| formula | symmetry | theory | remark | result |
|---|---|---|---|---|
| PbFe3O(PO4)3 | P2_1/m | r2SCAN+U | - | energy above the convex hull 0.0 meV/atom; density ρ 4.50 g/cm³; ΔEf with SOC -2.143 eV per atom |
| NaCl-type PmN | - | r2SCAN | 4f levels left out | energy above the convex hull 0.0 meV/atom; density ρ 7.94 g/cm³ |